Calculated properties

Within DFT-r2SCAN, tetragonal Sc2RuZn4 in P4/nmm, tetragonal is found to have a conventional cell volume (Z = 2) of 223.9 Å³.
Within DFT-r2SCAN, tetragonal Ba2LaCu2TaO9 in P4/mmm, tetragonal is found to have a conventional cell volume of 189.5 Å³, a number of atoms in the cell of 15 and a volume per atom of 12.63 Å³.
Within r²SCAN+rVV10, orthorhombic Y3SbTe2 in Immm, orthorhombic is found to have a conventional cell volume (12 atoms) of 350.2 Å³.
Within DFT-PBEsol, delafossite CuYO2 in R-3m, rhombohedral is found to have a conventional cell volume (hexagonal axes) of 180.8 Å³, a number of formula units Z of 3 and a volume per atom of 15.07 Å³.
hexagonal Zr5Sb3As in P63/mcm, hexagonal was studied in DFT-r2SCAN, where its conventional cell volume (18 atoms) equals 383.6 Å³.
Within DFT (LDA), tetragonal Pb2STe in P4/mmm, tetragonal is found to have a conventional cell volume (4 atoms) of 117.8 Å³.
Within DFT-r2SCAN, Li3YBi2 in P-3m1 is found to have a conventional cell volume of 136.1 Å³ and a number of atoms in the cell of 6.
Within DFT-PBE, tetragonal Ta4N5 in I4/m, tetragonal is found to have a conventional cell volume (18 atoms) of 204.0 Å³.
tetragonal Ir2Ni2GeSi in P4mm, tetragonal was studied in LAK, where its conventional cell volume equals 78.83 Å³ and its number of formula units Z equals 1.
cadmium telluride (CdTe) was studied in DFT-PBE, where its conventional cell volume (Z = 4) equals 289.7 Å³.
Within DFT-PBEsol, VTa2W3 in P4/mmm is found to have a conventional cell volume (Z = 1) of 94.63 Å³.
Within PET-OMAD-S (machine-learned potential), MgZnO2 in P4mm is found to have a conventional cell volume of 114.6 Å³ and a number of formula units Z of 3.
Within rVV10, trigonal W2Ti2S7Se in P3m1, trigonal is found to have a conventional cell volume of 233.5 Å³, a number of atoms in the cell of 12 and a volume per atom of 19.46 Å³.
monoclinic bismuth (Bi) in C2/m, monoclinic was studied in DFT-PBEsol, where its conventional cell volume (4 atoms) equals 129.6 Å³.
CaPd2GeAs in Fmm2 was studied in OFR2, where its conventional cell volume (20 atoms) equals 370.4 Å³.
orthorhombic B4P3Sb in Amm2, orthorhombic was studied in PET-MAD-S 1.6+D3(BJ) (machine-learned potential), where its conventional cell volume (16 atoms) equals 207.5 Å³.